Crystal; Space group; Functional; Remark; Result
monoclinic ordered Al0.5Ga1.5Se3; Cm; LDA; -; "unit cell volume 527.8 Å³; number of atoms in the cell 20"
rhombohedral Pt3Zn2; R-3m; PBEsol; -; "unit cell volume (hexagonal axes) 215.8 Å³; number of formula units Z 3; volume per atom 14.39 Å³"
trigonal Sn5C3Ge2; P3m1; PET-MAD-S 1.6 (machine-learned potential); -; "unit cell volume 204.6 Å³; number of atoms in the cell 10; volume per atom 20.46 Å³"
Re3Mn3Sn2; Pm; PBE; doubtful; unit cell volume (8 atoms) 126.7 Å³
GaSb; -; PBE; -; unit cell volume (8 atoms) 240.4 Å³
trigonal ZnP2; P-3m1; r2SCAN+rVV10; -; unit cell volume (Z = 1) 46.86 Å³
trigonal Hf4In3C2Cl2; P-3m1; r2SCAN+rVV10; -; "unit cell volume 205.5 Å³; number of formula units Z 1"
orthorhombic CoPt3Ni4; Imm2; PBEsol; -; "unit cell volume 196.6 Å³; number of formula units Z 2"